First-principles data

| Crystal | Symmetry | Theory | Result |
|---|---|---|---|
| Co3Al2 | #123 | optPBE-vdW | cell volume 115.6 Å³; number of atoms in the cell 10 |
| FeGa2 | #123 | r²SCAN | cell volume (3 atoms) 44.10 Å³ |